Calculated properties

| compound | symmetry | system | method | remark | result |
|---|---|---|---|---|---|
| P3121 AlAsO4(01-12) on I4/mmm Sr4As2O(001) | - | - | r²SCAN+rVV10 with HSE06 band edges | - | hole barrier from AlAsO$_4$ into Sr$_4$As$_2$O -4.27 eV; electron barrier from Sr$_4$As$_2$O into AlAsO$_4$ 0.21 eV |
| CdCu$_2$SSnTe$_3$ | Cm, monoclinic | electron carriers | HSE06 + spin-orbit coupling | - | S (600 K, doping 1e+18 cm⁻³) -430 uV/K; S (600 K, doping 1e+19 cm⁻³) -240 uV/K; S (600 K, doping 1e+20 cm⁻³) -95 uV/K |
| Sr2RhRuO6 | R-3 | - | DFT-r2SCAN | - | elastic stiffness C11 278 GPa; elastic stiffness C12 161 GPa; elastic stiffness C13 127 GPa; elastic stiffness C33 248 GPa; elastic stiffness C44 71.8 GPa; elastic stiffness C14 4.0 GPa |
| MgMnO$_3$ | Pnma, orthorhombic | - | r²SCAN+U | - | average Bader volume per Mg atom 4.7 Å³; average Bader volume per Mn atom 6.5 Å³; average Bader volume per O atom 11.4 Å³ |
| As$_2$SSc$_6$ | C2/m, monoclinic | - | DFT-r2SCAN | - | modulus of rigidity 52 GPa; elastic modulus (E) 129 GPa |
| Ba8Au2P | C2/m | - | r²SCAN+D3(BJ)-ATM | doubtful: it includes the strain energy of another functional's geometry | formation energy from the elements -0.53 eV/atom |
| C$_2$H$_9$Cl$_2$N$_5$ | P2$_1$/c, monoclinic | - | r²SCAN+rVV10 shifted to the HSE06 gap | - | refractive index at 589 nm at 27° to the c axis 1.61; index of refraction along b at a wavelength of 589 nm 1.79; 589 nm refractive index along an indicatrix axis inclined at 34° to a 1.81 |
| Nd6Mg3GeSe14 | P3 | - | DFT-r2SCAN | - | average volume per atom 25.6 Å³/atom |
| In$_2$MgPd$_4$Y | R-3m, rhombohedral | - | DFT-r2SCAN | - | bare Drude plasma energy 5.43 eV; unscreened plasma energy (minimum over polarisation directions) 4.50 eV; position of the lowest plasmon resonance 12.24 eV; −ε′/ε″ (633 nm) 0.64; solar energy absorption of an opaque layer 34 %; fraction of daylight transmitted by a 10-nm-thick film 41 % |
| Cd$_3$KNaO$_6$Pb (11-23) surface | P3$_1$12, trigonal | - | DFT-r2SCAN | - | surface formation energy 0.68 J/m² |
| KLiPbSe$_2$ | C2/m, monoclinic | - | r²SCAN+rVV10 | - | ionisation energy I of the free-standing layer 4.64 eV; electron affinity (EA) of a single layer 2.40 eV; monolayer thickness excluding van der Waals radii 6.05 Å; layer-to-layer distance in the crystal 7.53 Å; closest atomic contact between neighboring layers 3.52 Å |
| Mn$_4$MoW | F-43m, cubic | - | DFT-r2SCAN | - | electric field gradient V$_{zz}$ at W 4.35 ×10²¹ V/m²; tungsten electric field gradient (EFG) asymmetry parameter 0.11; electric field gradient V$_{zz}$ at Mo 3.19 ×10²¹ V/m²; molybdenum electric field gradient (EFG) asymmetry parameter 0.04; magnitude of C$_Q$(Mo) 1.70 MHz; position of the highest-frequency peak in the molybdenum NQR spectrum 0.508 MHz |
| CaZnCl4 | I41/a | - | DFT-r2SCAN | - | formation energy from the elements -2.05 eV/atom |
| crystalline Ti3Nb on amorphous Al2O3 with 4.5 O/nm² between them | - | - | r²SCAN with HSE06 band edges | a learned potential made the glass; doubtful | p-type Schottky barrier 4.387 eV |
| Au$_6$Y$_2$Zn | P-3m1, trigonal | - | DFT-r2SCAN | - | energy width ΔE of the hyperbolic window 0.00 eV; mean imaginary part of the interband dielectric function from 800 to 2500 nm 49 |
| 1T-PtS2 | P-3m1 | - | HSE06+D3 | - | lowest q = 0 optical phonon frequency ν$_{opt}$ (minus sign if imaginary) 326.8 cm^-1 |
| Er2Ni2In | Cmmm | - | DFT-r2SCAN | - | first-neighbor distance r(Ni–Ni) 2.40 Å; first-neighbor distance r(Er–Ni) 2.77 Å; first-neighbor distance r(Ni–In) 2.81 Å |
| Au$_2$CuIn | I-4m2, tetragonal | - | DFT-r2SCAN | - | DOS(E$_F$) (with SOC) 0.28 per eV per atom |
| CoSc$_2$ (211) surface | I4/mcm, tetragonal | outermost layer Co, subsurface Sc | DFT-r2SCAN | - | vacuum work function 2.96 eV |
| C$_{10}$H$_{20}$MoN$_2$O$_2$ | P-1, triclinic | - | DFT-HSE06 | - | computed band gap E$_g$ 3.07 eV |
| amorphous Si–N–O (40 at.% Si, 40 at.% N and 20 at.% O) | - | Co replacing Si, mean over sites | DFT-HSE06 | this method missed its lab check in oxides; a learned potential made the glass | E$_t$ − E$_V$, vertical transition -1 → -2 3.19 eV; vertical charge transition level below the CBM, charge -1 to -2 1.50 eV |
| Br$_5$PuRb | C2/c, monoclinic | - | r²SCAN+rVV10 shifted to the HSE06 gap | - | computed onset–gap separation (E$_{onset}$ − E$_{gap}$) 0.08 eV; direct absorption edge (α = 10 μm⁻¹) 2.80 eV; direct-transition absorption coefficient α(589 nm) 6.0 per μm; ideal solar conversion efficiency of a 0.5 micron thick PV cell without phonon-assisted absorption 21.0 % |
| Ga$_3$N$_3$OZn | P1, triclinic | C replacing N, site 1a at 0.49 0.5 0.19, in equilibrium with the phases into which the crystal would decompose | r²SCAN with HSE06 band edges | - | defect formation energy at mid-gap 2.37 eV |
| FrZnAs | P-6m2 | - | PET-MAD-S 1.6 (machine-learned potential) | - | average volume per atom 32.2 Å³/atom |